DFT results

With GGA-PBE, we obtain for TiZrHfY [No. 8] a unit cell volume of 377.0 Å³ and a number of formula units Z of 4.

Calculations on ZnCuNiTa [No. 216] with r2SCAN+rVV10 yield a unit cell volume of 208.0 Å³ and a number of atoms in the cell of 16.

Calculations on Bi2PbTe4 [No. 119] with PET-OMat-S (machine-learned potential) yield a unit cell volume (14 atoms) of 520.8 Å³.

With r²SCAN, we obtain for CsBiF4 [R-3m] a unit cell volume (hexagonal axes) of 356.5 Å³, a number of atoms in the cell of 18 and a volume per atom of 19.80 Å³.

With GGA-PBEsol, we obtain for GaFe4Hf5 [No. 123] a unit cell volume of 154.9 Å³, a number of formula units Z of 1 and a volume per atom of 15.49 Å³.

Calculations on NiCo [No. 194] with BLYP yield a unit cell volume (Z = 2) of 44.97 Å³.

With optB86b-vdW+U, we obtain for Pd2MnO6 [No. 162] a unit cell volume of 101.3 Å³ and a number of atoms in the cell of 9.

With r²SCAN, we obtain for Rh2PdSi [Pnma] a unit cell volume (16 atoms) of 219.4 Å³.

Calculations on Ag3TeS3 [No. 11] with r2SCAN+SOC yield a unit cell volume of 325.7 Å³ and a number of formula units Z of 2.

Calculations on Ag3BiTe4 [I-42m] with HSE yield a unit cell volume (16 atoms) of 546.4 Å³ and a volume per atom of 34.15 Å³.

With r²SCAN, we obtain for TiCdTeO6 [No. 163] a unit cell volume (18 atoms) of 222.5 Å³ and a volume per atom of 12.36 Å³.

With HSE06+D3(BJ), we obtain for COTe [R3m] a unit cell volume (hexagonal axes, Z = 3) of 238.6 Å³.